Computed values

## BiMgF5 (P21/c)
r2SCAN shifted to the HSE06 gap with spin–orbit coupling results
onset of direct absorption at 1 per μm: 6.08 eV
theoretical onset above band gap: 0.19 eV
onset of direct absorption at 10 per μm: 6.23 eV
direct absorption at 589 nm: 0.00 per μm
efficiency of an ideal solar cell 0.5 μm thick by direct absorption: 0.0 %

## LuY3O6 (C2)
DFT-HSE06 results
theoretical band gap: 5.59 eV

## PuNi (Cmcm)
DFT-r2SCAN results
resistivity times mean free path along worst axis: 12.1 ×10⁻¹⁶ Ω m²
spin polarisation of current: -38 %

## Fm-3m Pd(100)/Immm RbO(011) interface
r2SCAN+rVV10 with HSE06 band edges results
remark: this method failed a lab check: a barrier's change between two metals on one substrate
electron barrier: 2.67 eV
hole barrier: 0.83 eV

## SrCu2O3 (Cmmm), at T = 600 K
DFT-r2SCAN results
median free path (heat carriers): 7.9 nm
median speed (heat carriers): 3.2 km/s
median lifetime (heat carriers): 2.7 ps

## Sr8Ca3 (C2/m)
DFT-r2SCAN results
net moment: 0.17 μB per atom

## TaSnSe2 (P-6m2), -0.75% axial strain in the [1-100] direction
DFT-HSE06 results
density of states within about 0.2 eV of the Fermi level: 0.305 states/eV per atom
mean Fermi velocity: 5.730 10⁵ m/s
energy relative to the unstrained cell: 0.592 meV/atom
uniaxial stress, positive in tension: -1.077 GPa

## Ba2Zn2F9 (Pnma), Ba–Zn antisite pair, charge: 0
DFT-r2SCAN results
remark: ends as another defect, in which an exchanged atom lies far from the site that it was given
energy to exchange two nearby atoms: 1.95 eV

## Sr2Mg3O5 (Immm), -0.8% uniaxial strain along [001]
DFT-HSE06 results
lowest optical phonon at the zone centre (negative if imaginary): -105.0 cm⁻¹

## Rb2Cr2GeSe6 (C2/m)
r2SCAN+rVV10 results
mean Bader charge (Rb): 0.80 e
mean Bader charge (Cr): 1.28 e
mean Bader charge (Ge): 1.08 e
mean Bader charge (Se): -0.87 e

## Mn2MoAl (Fm-3m)
DFT-r2SCAN results
theoretical band gap: 0.00 eV

## NiPt2Se6 (R-3)
PBEsol+DMFT results
largest lasting moment of a d shell in the paramagnet: 0.187 μB
largest instantaneous moment of a d shell: 1.099 μB
mass enhancement of the quasiparticles: 1.147

## Ga(NH2)F2 (Cc)
r2SCAN, averaged at 300 K, over all directions results
mean hole mass: 2.53 mₑ

## CaTl2SnSe4 (I-42m)
DFT-HSE06 results
energy of formation: -0.85 eV per atom

## Ti2NbAlB8 (P6/mmm)
DFT-r2SCAN results
bulk modulus: 245 GPa

## GdPtAl (Pnma)
DFT-r2SCAN results
remark: metallic, and in good metals electrons carry most of the heat
bulk over shear modulus: 3.04
longitudinal sound speed: 4.00 km/s
transverse sound speed: 1.91 km/s
mean sound speed: 2.15 km/s
Debye temperature: 236 K
minimum lattice thermal conductivity: 0.59 W/(m K)

## PaCuSi (P63/mmc)
DFT-r2SCAN results
plasma frequency: 1.28 eV
rms Fermi velocity: 1.84 ×10⁵ m/s
resistivity times mean free path: 59.3 ×10⁻¹⁶ Ω m²
lowest plasma frequency: 1.20 eV
highest plasma frequency: 1.43 eV
resistivity times mean free path along best axis: 49.1 ×10⁻¹⁶ Ω m²

## BaSrCuGe(11-20) surface (R3m), thickness t = 6.5 Å
EV93 results
theoretical band gap: 0.00 eV

## HfSSe (P3m1)
DFT (LDA) results
volume: 21.9 Å³ per atom

## Sc3Ni2Zn (P4/mmm)
DFT-r2SCAN results
remark: without LO-TO splitting
top optical phonon: 268 cm⁻¹

## Li5TlO4 (P42/nmc), N on O's site, site 8g at 0.25 0.64 0.02, in the growth that favours it most
r2SCAN with HSE06 band edges results
formation energy with Fermi level at valence band top (charge +3): 1.29 eV
formation energy with Fermi level at valence band top (charge +1): 3.22 eV
formation energy with Fermi level at valence band top (charge 0): 4.76 eV
formation energy with Fermi level at valence band top (charge -1): 6.97 eV

## RhSn4 (I41/acd)
DFT-r2SCAN results
interband ε2 (3 eV): 19
interband ε2 (5 eV): 7.1

## LaPI (C2/m)
r2SCAN+rVV10 results
field gradient Vzz (La): 5.73 ×10²¹ V/m²
field gradient's asymmetry (La): 0.23
quadrupole coupling size (La): 28.6 MHz
highest NQR line (La): 6.08 MHz
field gradient Vzz (P): 10.2 ×10²¹ V/m²
field gradient's asymmetry (P): 0.25

## GeSSe (Ima2), on the lattice of SiSSe
HSE06+D3 results
theoretical smallest direct gap: 2.870 eV
hole mass (harmonic mean over directions): 2.189 m_e

## amorphous O0.5714Al0.2857Mg0.1429, F_O center, arithmetic mean over sites
DFT-HSE06 results
remark: this method failed its lab check; a learned potential made the glass; the carrier often lies away from the defect
transition level above valence band (+1/-1): 4.74 eV
transition level below conduction band (+1/-1): 0.43 eV

## HfSnO4 (Cmmm), under biaxial strain of +0.5% in the (001) plane
DFT-PBEsol results
energy relative to the unstrained cell: 0.575 meV/atom
mean in-plane stress, positive in tension: 1.694 GPa

## 2L-FeCl3
r2SCAN+rVV10 results
remark: this method failed a lab check: normal stiffness
normal stiffness: 46.7 GPa/nm

## MgZn3S4 (P-43m), Mg vacancy
r2SCAN with HSE06 band edges results
remark: further charges may be stable
emission width at 300 K (electron capture at charge -1): 0.41 eV

## SrCaP2 (P-62m)
diffusion Monte Carlo on cohesion (with LDA's fixed nodes) results
cohesive energy by diffusion Monte Carlo: 3.72 eV per atom

## KCrSeTe (R3m), neutral Vac_Te center, periodic cell with 28 atoms
PBEsol+DMFT results
largest lasting moment of a d shell in the paramagnet: 3.917 μB
largest instantaneous moment of a d shell: 4.043 μB

## MnAlIrO6 (P-31c)
r2SCAN+U results
site moments (Mn): 2.95 μB
site moments (Ir): -0.82 μB
site moments (O): -0.18 μB

## C8H24FeN2Se10Sn4 (I-4)
r2SCAN+rVV10 results
bulk over shear modulus: 1.95
longitudinal sound speed: 2.73 km/s
transverse sound speed: 1.51 km/s
mean sound speed: 1.68 km/s
Debye temperature: 202 K
minimum lattice thermal conductivity: 0.52 W/(m K)